WC-type niobium nitride
functional: PET-MAD-S 1.6 (machine-learned potential)
unit-cell volume (Z = 1): 21.92 Å³
volume per atom: 10.96 Å³

MgLu3O (Pmmm)
functional: DFT-PBEsol
cell volume (5 atoms): 103.1 Å³

Ca2Si (Fm-3m)
functional: DFT-r2SCAN
unit-cell volume: 368.3 Å³
number of atoms in the cell: 12

InGa₃As₄ (#38)
functional: DFT-PBEsol
cell volume V: 384.6 Å³
number of formula units Z: 2

In2Ga2AlSb3As2 (Cm)
functional: DFT-PBE
unit-cell volume (20 atoms): 596.5 Å³

Hf₄MoN₄ (#87)
functional: r2SCAN+rVV10
cell volume V (18 atoms): 220.3 Å³

KNaO (#70)
functional: DFT-HSE06
cell volume V (Z = 16): 865.4 Å³

MnFe₂V₃O₁₂ (#9)
functional: r2SCAN+U
unit cell volume: 744.5 Å³
number of atoms in the cell: 72

Zr₂Cu₇ (#12)
functional: DFT-r2SCAN
conventional cell volume (18 atoms): 247.5 Å³
volume per atom: 13.75 Å³

BaScGeF (#129)
functional: DFT-r2SCAN
volume of the conventional unit cell (Z = 2): 202.7 Å³

WMoS₄ (#187)
functional: GFN1-xTB (tight binding)
remark: doubtful: it relaxed to a cell whose proportions differ from the given one's by over 8%
conventional cell volume: 103.8 Å³
number of formula units Z: 1

Ba2LaFeO6 (Fm-3m)
functional: SevenNet-0 (machine-learned potential)
remark: not the ground state
unit cell volume (Z = 4): 617.4 Å³

thiospinel NiRh₂S₄
functional: PET-OMat-S (machine-learned potential)
unit cell volume (56 atoms): 917.8 Å³

suredaite (PbSnS₃)
functional: r2SCAN+rVV10
cell volume (20 atoms): 470.6 Å³

Ca2Bi3 (Pnna)
functional: r2SCAN+rVV10
cell volume V: 637.0 Å³
number of formula units Z: 4

Nb₄InGaC₂ (#187)
functional: PET-MAD-S 1.6 (machine-learned potential)
unit cell volume: 121.3 Å³
number of formula units Z: 1

Bi₃Ge (#8)
functional: AM05
cell volume V: 250.6 Å³
number of formula units Z: 2
volume per atom: 31.33 Å³

NaAg3O2 (Ibam)
functional: DFT-r2SCAN
unit cell volume (Z = 4): 379.9 Å³
volume per atom: 15.83 Å³

Ta (Cccm)
functional: r2SCAN+SOC
cell volume: 221.1 Å³
number of atoms in the cell: 12

Sc₂PdZn (#123)
functional: DFT-r2SCAN
conventional cell volume (Z = 1): 72.60 Å³
volume per atom: 18.15 Å³

AgRhS₂ (#166)
functional: DFT-r2SCAN
cell volume V (hexagonal axes, 12 atoms): 231.5 Å³

Hf₂NiZn (#123)
functional: DFT-r2SCAN
unit cell volume: 67.00 Å³
number of formula units Z: 1

CrF3 (Pnma)
functional: r2SCAN+U
volume of the conventional unit cell: 191.2 Å³
number of formula units Z: 4
volume per atom: 11.95 Å³

Hf₂SnSiO₈ (#119)
functional: MACE-MPA-0+D3(BJ) (machine-learned potential)
unit-cell volume: 290.6 Å³
number of formula units Z: 2
volume per atom: 12.11 Å³